formula & space group & experiment & method & result \\
\hline
rhombohedral TaBaP2 & R-3m & - & HSE06 & lowest optical phonon at the zone centre (negative if imaginary) 78.95 cm⁻¹ \\
monoclinic RuNiBi2O6 & P2_1/c & - & r2SCAN+U & energy above hull 37 meV/atom; density 9.10 g/cm³; formation energy with spin-orbit coupling -1.190 eV/atom \\
orthorhombic Al3Ca4Si & Pmm2 & - & r2SCAN & formation energy -0.35 eV per atom \\
chalcopyrite CuGaTe2 & I-42d & formation enthalpy = -168.2 kJ/mol & HSE06+D3 & formation energy -0.34 eV per atom \\